Calculated properties

Sr2SmCu2NbO8 [I4/mcm] / r2SCAN meta-GGA / Neel point ignoring 4f magnetism: 245 K / molecular-field ordering temperature without the contribution of the 4f moments: 407 K / Curie–Weiss temperature excluding 4f moments: -310 K